Simulation summary

Formula	Space group	Method	Result
rhombohedral titanium nitride bromide	R3̄m, no. 166	HSE06+D3(BJ)	volume of the conventional unit cell (hexagonal axes, 18 atoms) 276.7 Å³
orthorhombic Cl₃FSi	Pnma, no. 62	r2SCAN+D4	unit cell volume 537.4 Å³; number of formula units Z 4
orthorhombic zirconium iron hydride (ZrFeH)	Pmma, no. 51	SOGGA11	unit cell volume (6 atoms) 70.99 Å³
orthorhombic ruthenium antimonide (RuSb₄)	C222₁, no. 20	HSE12s+SOC	cell volume V 498.5 Å³; number of atoms in the cell 20